First-principles data

[PBEsol] V6NiPt (space group Pm-3, no. 200): lowest zone-center optical phonon frequency (negative if imaginary) = 121.8 1/cm
[r2SCAN] PtTiO4 (space group Cmmm): shear modulus G = 91 GPa, Young's modulus (Y) = 244 GPa
[r2SCAN+rVV10] Sn (100)/ScPtSb (110): closest atomic contact across the interface = 2.68 angstrom, interface dipole = 0.0407 eV
[r2SCAN] YNi2Ga5 (space group Immm, no. 71): bulk modulus B = 108 GPa
[r2SCAN] CsHf2N3 (space group R-3m): shear modulus G = 48 GPa, Young's modulus (Y) = 130 GPa
[r2SCAN] Ca2VH6 (space group Fm-3m, no. 225): computed minimum direct energy gap = 1.91 eV
[r2SCAN] BaSi(BO3)2 (space group R-3), at 300 K: a-axis lattice thermal conductivity of a single 100 nm grain = 7.7 W m-1 K-1, intragranular κ_lat along the b axis (grain size 100 nm) = 7.7 W m-1 K-1, κ_L ∥ c (within one 100 nm grain) = 1.7 W m-1 K-1
[r2SCAN+rVV10] GaF3 (0001)/SrCl2 (111): closest atomic contact across the interface = 2.24 angstrom
[HSE06] PaOTe (space group P4/nmm): computed bandgap = 0.4 eV
[r2SCAN] Pb(HF2)2 (space group Fddd, no. 70): electron effective mass = 1.50 m0
[r2SCAN] Zr5RhZn4 (space group P4/mmm, no. 123): DOS at the Fermi level = 0.42 per eV per atom
[AM05] CaAgCuSi2 (space group I-4m2, no. 119), at 3 GPa: atomic volume = 17 Å³/atom
[r2SCAN] Pd5Zn2 (space group C2/c, no. 15): ω_p = 3.88 eV, RMS Fermi velocity = 4.65 ×10⁵ m/s, bulk resistivity × electron mean free path = 16.6 ×10⁻¹⁶ Ω m², lowest Drude plasma frequency = 3.50 eV, ω_p,max = 4.19 eV, figure of merit ρλ along the optimal transport axis = 14.8 ×10⁻¹⁶ Ω m²
[r2SCAN] ordered CuGa0.5Al0.5S2 (space group I-4, no. 82): strain ε of the best symmetry-retaining coincidence lattice with Ge(001) = 6.9 %, smallest commensurate supercell area on Ge(001) with at most 2% strain = 145 Å², epitaxial strain on Ge(001) (best simple symmetry-preserving lattice match) = 6.88 %, ε_misfit on Ge(001) (best simple lattice match) = 6.9 %
[r2SCAN] GdSi2 (space group P6/mmm): d ln M/d ln V = 0.03, B = 88.8 GPa
[r2SCAN + spin-orbit coupling] Na4BaBr6 (space group Cmcm, no. 63): spin-splitting energy ΔE (VB) = 0.00 meV, linear spin-splitting coefficient for holes = 0.00 eV Å, spin splitting of the conduction band = 0.00 meV, conduction-band spin-splitting constant α = 0.00 eV Å